DFT results

Crystal; Symmetry; System; Method; Remark; Result; lab value
CsK2VSe4; #62; -; DD-r²SCANH with spin-orbit coupling; -; theoretical energy gap 2.82 eV; -
(11-20)-oriented α-Ti2O3 surface; -; d_slab = 10.1 Å; HSE06 hybrid DFT; -; theoretical direct gap E_g,dir 0.861 eV; -
molybdenite (MoS2); #194; vacancy–vacancy complex (V_Mo–V_Mo); HSE06 hybrid DFT; v_Mo–v_Mo can rearrange into a lower defect; "binding energy of the complex for E_F at the VBM (positive if bound) 2.73 eV; binding energy of the complex for E_F at midgap (positive if bound) 2.27 eV; binding energy of the complex for neutral pair from neutral constituents (positive if bound) 2.73 eV"; -
ScPd4Au; #65; -; r2SCAN meta-GGA; -; "absorptive part of the interband relative permittivity at 0.5 eV 42; absorptive part of the interband relative permittivity at 0.75 eV 35; absorptive part of the interband relative permittivity at 1 eV 34; absorptive part of the interband relative permittivity at 1.25 eV 29; absorptive part of the interband relative permittivity at 1.5 eV 25; absorptive part of the interband relative permittivity at 2 eV 24"; -
SrY3Al8; R3m; -; r2SCAN meta-GGA; -; "rigidity modulus 56.9 GPa; elastic modulus (E) 136 GPa; Poisson's ratio ν 0.20; calculated density 3.78 g/cm³; bulk modulus of elasticity 75.4 GPa; universal anisotropy index A^U 0.05"; -
δ-NbN(100)/NaF(100) interface; -; -; r²SCAN+rVV10 with HSE06 band edges; this method failed a lab check: a barrier's change between two metals on one substrate; "Schottky barrier Φ_n 1.04 eV; Schottky barrier Φ_p 7.79 eV"; -
In2GaAlSb4; P-4m2; -; DFT (PBEsol); -; volume per atom 31.6 Å³/atom; -
(1 1 0)-oriented CuGe2As3 surface; #9; As termination above Ge and As; r2SCAN meta-GGA; -; WF 4.88 eV; -
BaTm2S4; #62; -; r²SCAN+rVV10; 4f levels left out; "energy above the ground-state hull 0.0 meV atom⁻¹; calculated density 5.82 g/cm³"; density 5.75 g/cm³ (CaFe2O4 type, X-ray density)
Hf2In4C5; R-3m; -; r2SCAN meta-GGA; -; "calculated density 8.76 g/cm³; energy relative to competing phases 710 meV atom⁻¹; cohesive energy of the solid 5.18 eV atom⁻¹; DOS(E_F) 0.14 per eV per atom"; -
Ga4GeSb2Se; I-4; -; r2SCAN meta-GGA; -; "conduction-band density of states effective mass 0.06 m0; m*_DOS,h 0.90 m0; smallest splitting between the lowest and next conduction bands near the conduction band minimum 0.81 eV; m*_e along the lightest axis 0.06 m0; largest principal value of the conduction-band effective mass tensor 0.08 m0; splitting between the spin-up and spin-down conduction band minima 0.00 eV"; -
MgZrN2; I41/amd; -; BEEF-vdW; -; "c13 111.0 GPa; c33 250.1 GPa; c44 147.6 GPa; Voigt-Reuss-Hill Poisson ratio ν_VRH 0.212; polycrystalline P-wave velocity 8.361 km/s; polycrystalline transverse sound velocity 5.054 km/s"; -
CaAg4F6; #1; p-type conduction; HSE06 + SOC; The holes are so heavy that they may hop rather than move in bands, which the calculation assumes; "thermopower S with 1e+18 carriers/cm³ at 900 K 843 uV/K; thermopower S with 1e+19 carriers/cm³ at 900 K 645 uV/K; thermopower S with 1e+20 carriers/cm³ at 900 K 446 uV/K; thermopower S with 1e+21 carriers/cm³ at 900 K 247 uV/K"; -
La3AgSiS7; #173; P replacing Si, under the most favorable growth conditions for the defect; r²SCAN with HSE06 band edges; further charges may be stable; "formation energy in the +1 charge state with the Fermi level at the valence band maximum -1.46 eV; formation energy in the -1 charge state with the Fermi level at the valence band maximum 3.00 eV; formation energy in the -2 charge state with the Fermi level at the valence band maximum 5.89 eV; formation energy in the -3 charge state with the Fermi level at the valence band maximum 8.22 eV"; -
MnAs2Se4; #12; -; r²SCAN+rVV10 shifted to the HSE06 gap; -; "static refractive index n(0) 3.59; electronic dielectric constant 12.9; refractive index at 589 nm 4.75; Δn(λ → ∞) 0.603; birefringence (λ = 589 nm) 0.981; E_onset (direct absorption, α = 1/μm) 1.51 eV"; -
La2FeSnO6; #148; -; r²SCAN+U; -; "m_e* (DOS) 0.70 m0; conduction-band effective DOS at 300 K 1.5e+19 cm⁻³; splitting between the lowest CB and the next like-spin CB 0.11 eV; effective mass of a hole (m*_h) 13 m0; hole DOS effective mass 8.5 m0; effective density of states in the valence band at 300 K 6.2e+20 cm⁻³"; -
CaSiS3; Pm-3m; -; HISS; -; theoretical energy gap 0.00 eV; -
Y2Ir3ZnGe4; #115; -; r2SCAN meta-GGA; -; E_form -0.71 eV atom⁻¹; -
La5Sn2O12; #12; -; r2SCAN meta-GGA; -; "phonon free energy at 50 K 52 meV atom⁻¹; phonon free energy at 100 K 50 meV atom⁻¹; phonon free energy at 200 K 38 meV atom⁻¹; phonon free energy at 298 K 18 meV atom⁻¹; phonon free energy at 600 K -84 meV atom⁻¹; phonon free energy at 1000 K -276 meV atom⁻¹"; -
TiRhSi; #62; neutral Rh vacancy, under rhodium-rich conditions; r2SCAN meta-GGA; -; E_form 3.04 eV; -
Cu4MgO5; #15; -; r2SCAN meta-GGA; -; volume per atom 9.9 Å³/atom; -
Sr2NiRuZn6; #166; -; r2SCAN meta-GGA; -; "Sr-4d N(E_F) per eV per Sr atom 0.63; Ni-3d N(E_F) per eV per Ni atom 0.32; Ru-4d N(E_F) per eV per Ru atom 0.43; Zn-3d N(E_F) per eV per Zn atom 0.010"; -
Sr2PtRhN2; #47; -; r2SCAN meta-GGA; -; "rigidity modulus 50.4 GPa; elastic modulus (E) 131 GPa; Poisson's ratio ν 0.30; calculated density 7.46 g/cm³; bulk modulus of elasticity 97.1 GPa; universal anisotropy index A^U 2.4"; -
Ta3Sb(PO4)6; R3; -; r2SCAN meta-GGA; -; conduction-band effective mass 6.00 m0; -
La12Ni6Si; #204; -; r2SCAN meta-GGA; -; "unscreened intraband plasma energy 2.04 eV; lowest plasmon energy 11.00 eV; LSPR quality factor −ε′/ε″ (λ = 633 nm) 0.26; fraction of incident sunlight absorbed by an opaque specimen 38 %; daylight transmission at 10 nm thickness 26 %; mean interband ε″ (800–2500 nm) 47"; -
MnFe2Br8; C2/m; -; r²SCAN+U+rVV10; -; volume per atom 30.2 Å³/atom; -
CaLaTiNbO6; Cc; double counting: fixed, bands: pbesol, kelvin: 600; PBEsol+DMFT at 600 K with a fixed double counting, paramagnetic; -; "charge gap of the paramagnetic DMFT solution 0.0 eV; ratio of the DMFT effective mass to the band mass 1.52; Sommerfeld coefficient γ per formula unit from DMFT 18.2 mJ/(mol K²); largest long-lived local moment along one axis in paramagnetic DMFT 0.38 Bohr magnetons; largest single-axis instantaneous local moment from dynamical mean-field theory 1.54 Bohr magnetons"; -
monoclinic Ba2BiSbO6; -; Sn replacing Bi, under the most favorable growth conditions for the defect; r²SCAN with HSE06 band edges; -; "formation energy in the +1 charge state with the Fermi level at the valence band maximum -1.13 eV; formation energy in the 0 charge state with the Fermi level at the valence band maximum 1.32 eV; formation energy in the -1 charge state with the Fermi level at the valence band maximum 3.30 eV"; -
Ni5GaAl2; #139; -; r2SCAN meta-GGA; -; "ω_p 4.94 eV; rms electron group velocity at E_F 4.20 ×10⁵ m/s; resistivity–mean free path product (ρλ) 8.85 ×10⁻¹⁶ Ω m²; lowest free-carrier plasma energy 4.20 eV; maximum Drude plasma frequency 5.27 eV; resistivity × MFP along the best axis 7.88 ×10⁻¹⁶ Ω m²"; -
CdZnSnO4; #51; -; DFT (PBEsol); without LO-TO splitting; ω_max(Γ) 669 cm-1; -
Na2RuZnC6N6; Fm-3m; -; HSE06 hybrid DFT; -; theoretical direct gap E_g,dir 4.212 eV; -
Zn2SnSiN4; I-4; -; r²SCAN+D3(BJ); -; conduction-band effective mass 0.21 m0; -